r2SCAN run on trichromium silicide/gallium arsenide (001) stack finished: interface energy = 2.12 J/m^2
r2SCAN run on Ag5ZnF8 in #82 finished: paramagnetic Curie–Weiss temperature = 8.2 K
r2SCAN run on ScZr2Ru4Ga in R-3m finished: shear elastic modulus = 77.4 GPa, Young's modulus of elasticity = 204 GPa, Poisson's ratio = 0.32, volumetric mass density = 9.08 g/cc, bulk modulus under hydrostatic loading = 187 GPa, universal elastic anisotropy (A_U) = 0.17
r2SCAN run on K-dawsonite (KAl(CO3)(OH)2) finished: low-frequency dielectric constant = 5.6